DFT results

According to PBEsol, Cu10AlCo [#189] (remark: another spin order may be lower) has a total moment μ_tot of 1.34 μB per formula unit. At the r²SCAN level, Li3SbO4 [P2/c] shows a total moment μ_tot of 0.00 μB per formula unit. According to r²SCAN, Mn2Pt9Zn [#123] has a total moment μ_tot of 8.97 μB per formula unit. At the r²SCAN+rVV10 level, Ca6Sb3O2 [#139] shows a total moment μ_tot of 0.00 μB per formula unit.